Q: What does HSE06 give for Y2ScCu (P4mm)?
A: The conventional cell volume (4 atoms) is 102.5 Å³ and the volume per atom is 25.63 Å³.

Task: estimate the vdW-DF2 result for RuSn3Pb5 (Amm2).
Answer: conventional cell volume 578.0 Å³ and number of formula units Z 2

Q: What does r2SCAN give for Hf4Ti2Os4Pd3 (I4/mmm)?
A: The conventional cell volume (26 atoms) is 427.4 Å³.

Q: What does r2SCAN+rVV10 give for TaReS3Te (P3m1)?
A: The conventional cell volume is 119.3 Å³ and the number of atoms in the cell is 6.

Q: What does r2SCAN give for La4SbSe2S (Imma)?
A: The conventional cell volume (Z = 4) is 943.7 Å³ and the volume per atom is 29.49 Å³.

Q: What does PBEsol give for BaReN3 (Cmcm)?
A: The conventional cell volume (Z = 4) is 316.7 Å³.

Task: estimate the r2SCAN+rVV10 result for tin thiohypodiphosphate (Sn2P2S6) (R-3).
Answer: conventional cell volume (hexagonal axes) 721.8 Å³ and number of atoms in the cell 30

Q: What does PBEsol give for γ-copper iodide?
A: The conventional cell volume (Z = 4) is 209.9 Å³.